| Formula | Space group | Case | measured | Functional | Remark | Result |
|---|---|---|---|---|---|---|
| Sr2InSbS5 | Cmc21 | - | - | r²SCAN+rVV10 shifted to the HSE06 gap | - | computed E_onset − E_g 0.52 eV; photon energy at which the direct absorption coefficient reaches 10 μm⁻¹ 2.95 eV; α_dir(589 nm) 0.00 per μm; maximum theoretical PV efficiency for a 0.5-micrometer-thick absorber (direct absorption only) 10.3 % |
| D023 ZrAl3 (114) surface | - | ZrAl3 termination above ZrAl3 | ZrAl3 (phase not stated): work function = 3.31 eV (1400 K, approximate) | DFT-r2SCAN | - | work function φ 4.3 eV |
| MgIn5Sn | P4/mmm | - | - | DFT-r2SCAN | - | DOS at E_F with SOC 0.41 per eV per atom |
| GaSiO3 | P-31m | - | - | DFT-HSE06 | - | computed E_g (direct) 5.225 eV |
| ScCu3Zn9 | C2/m | - | - | DFT-r2SCAN | - | average net Bader charge per Sc atom 1.56 e; average net Bader charge per Cu atom -0.32 e; average net Bader charge per Zn atom -0.07 e |
| Mg2V4O9 | C2/c | - | - | DFT-r2SCAN | - | B_0 200 GPa |
| Ca2Zn4InAl3 | P-4m2 | - | - | DFT-r2SCAN | - | EFG V_zz (Ca) 1.17 ×10²¹ V/m²; η of the EFG at Ca 0.14; unsigned quadrupole coupling constant (QCC) of Ca 1.15 MHz; highest Ca NQR frequency 0.246 MHz; EFG V_zz (In) -3.89 ×10²¹ V/m²; η of the EFG at In 0.00 |
| Ba2Ag3Sn6 | P-62m | - | - | DFT-r2SCAN | - | unscreened Drude plasma energy 2.98 eV; smallest principal value of unscreened ħω_p 2.64 eV; position of the lowest plasmon resonance 11.35 eV; quasi-static Q_LSPR (−ε_1/ε_2) at 633 nm 0.23; solar energy absorption of an opaque layer 39 %; T_vis of a 10 nm film 21 % |
| SrY2S3 | P-3m1 | - | - | DFT-r2SCAN | metallic, and in good metals electrons carry most of the heat | bulk/shear modulus ratio 1.76; P-wave velocity V_P 5.67 km s⁻¹; sound velocity v_T (shear mode) 3.23 km s⁻¹; v_m 3.59 km s⁻¹; Θ_D 376 K; minimum lattice contribution to the thermal conductivity 0.84 W/m·K |
| Zr6RhZn | R-3 | - | - | DFT-r2SCAN | - | B_0 104 GPa |
| Ti4SbAs2P | P-3m1 | - | - | DFT-r2SCAN | - | elastic shear modulus 66.6 GPa; elastic modulus 167 GPa; Poisson ratio 0.25; ρ_calc 5.71 g/cm3; K 111 GPa; universal anisotropy index (5G_V/G_R + K_V/K_R − 6) 0.86 |
| NaW3Te3 | C2/m | - | - | r²SCAN+rVV10, from the Fermi surface | - | direction-averaged plasma frequency 1.75 eV |
| Ca2Pd3Si | R-3m | - | - | PET-OMat-S (machine-learned potential) | without LO-TO splitting | ω_max(Γ) 262 cm^-1 |
| B8S16 | P21/c | - | - | r²SCAN+rVV10 | - | ΔE_f -0.4 eV atom⁻¹ |
| ZrTaTi6 | Amm2 | - | - | DFT-PBEsol | - | D(E) averaged from about 0.2 eV below to about 0.2 eV above E_F 1.092 states/eV per atom; modulus of rigidity (Hill average) 33.06 GPa; Young's modulus E in the Hill approximation 90.98 GPa; Poisson's ratio (Voigt–Reuss–Hill average) 0.376; longitudinal sound speed in the polycrystalline material 5.004 km s⁻¹; transverse wave speed c_T in a polycrystalline solid 2.229 km s⁻¹ |
| Ag2PdSnF8 | P-1 | positive charge carriers (holes) | - | HSE06+SOC | The holes are so heavy that they may hop rather than move in bands, which the calculation assumes | peak τ-scaled power factor σS²/τ at 300 K 16 ×10¹⁰ W/(m K² s); peak τ-scaled power factor σS²/τ at 600 K 22 ×10¹⁰ W/(m K² s); peak τ-scaled power factor σS²/τ at 900 K 21 ×10¹⁰ W/(m K² s) |
| Mn5Fe(PO4)6 | P1 | - | - | DFT-HSE06 | - | computed energy gap 2.0 eV |
| BiWSbO6 | C2 | positive charge carriers (holes) | - | r²SCAN+SOC | - | S (900 K, doping 1e+18 cm⁻³) 766 uV/K; S (900 K, doping 1e+19 cm⁻³) 567 uV/K; S (900 K, doping 1e+20 cm⁻³) 369 uV/K; S (900 K, doping 1e+21 cm⁻³) 174 uV/K |
| Nb2Co2Pd | P4/mbm | - | - | DFT-r2SCAN | The state that began with all its spins parallel has moments of quite other sizes, and lies 15 meV per spin above this order in r2SCAN, which is far less than in the model. So its spins don't follow the model, and none of these values can be relied on | Néel transition temperature 191 K; magnetic transition temperature from mean-field theory (MFT) 247 K; lowest magnon propagation speed 29 km s⁻¹ |
| Cu3GeSe2S2 | Fmm2 | - | - | DFT-r2SCAN | metallic, and in good metals electrons carry most of the heat | bulk/shear modulus ratio 2.65; P-wave velocity V_P 4.78 km s⁻¹; sound velocity v_T (shear mode) 2.40 km s⁻¹; v_m 2.69 km s⁻¹; Θ_D 298 K; minimum lattice contribution to the thermal conductivity 0.74 W/m·K |
| In4Se3S2 | C2/m | - | - | r²SCAN+rVV10 | - | (ρλ)_max (worst transport axis) 61.8 ×10⁻¹⁶ Ω m² |
| TiTa5NiPt | Pmm2 | - | - | optB86b-vdW | - | computed energy gap 0.0 eV |
| PtPdV6SiGe3 | Pm | - | - | MS-PBEl | - | computed energy gap 0.0 eV |
| InPd | P63/mmc | in the InCu lattice | unstrained InPd (B2, Pm-3m): band gap = 0 eV (a metal, no gap) | DFT-HSE06 | - | computed energy gap 0.0 eV |